DFT results

We ran PET-OMat-S (machine-learned potential) on monoclinic RbCdSbBr₂Cl₄ (space group C2, No. 5) and found that its unit cell volume is 649.3 Å³ and its number of atoms in the cell is 18. When C6H8N2O4S (space group P21/m) is calculated with SevenNet-0+D3(BJ) (machine-learned potential), the unit cell volume is 412.1 Å³, the number of formula units Z is 2 and the volume per atom is 9.811 Å³. When tetragonal ordered Mg₀.₂₅Zn₀.₇₅Se (space group I-42m, No. 121) is calculated with r2SCAN, the unit cell volume (16 atoms) is 377.6 Å³. We ran r2SCAN on rhombohedral Zr₆ON (space group R-3, No. 148) and found that its unit cell volume (hexagonal axes, Z = 3) is 435.1 Å³. When trigonal manganese dibromide (space group P-3m1, No. 164) is calculated with r2SCAN+U+rVV10, the unit cell volume (Z = 1) is 80.58 Å³. We ran r2SCAN+D3(BJ) on orthorhombic ordered W₀.₇₅Mo₀.₂₅Se₁.₅Te₀.₅ (space group Pmm2, No. 25) and found that its unit cell volume (12 atoms) is 261.7 Å³. We ran EAM (force field) on orthorhombic ordered W₀.₇₅Mo₀.₂₅Ta₂ (space group Immm, No. 71) and found that its unit cell volume (24 atoms) is 411.7 Å³. We ran HSE06 on hexagonal Hf₂Ti₂Al₃ (space group P6/mmm, No. 191) and found that its unit cell volume is 123.5 Å³ and its number of formula units Z is 1. We ran PBE on ZrHfO4 (space group P2/c) and found that its unit cell volume (12 atoms) is 173.4 Å³. When rhombohedral PtNiTe₂ (space group R3m, No. 160) is calculated with LDA, the unit cell volume (hexagonal axes) is 244.5 Å³, the number of atoms in the cell is 12 and the volume per atom is 20.37 Å³. When tetragonal LiCuO (space group I4/mmm, No. 139) is calculated with PET-OMAD-S+D3(BJ) (machine-learned potential), the unit cell volume is 256.1 Å³ and the number of atoms in the cell is 24. When cubic K₂AgGaF₆ (space group Fm-3m, No. 225) is calculated with PBEsol, the unit cell volume is 624.2 Å³ and the number of formula units Z is 4.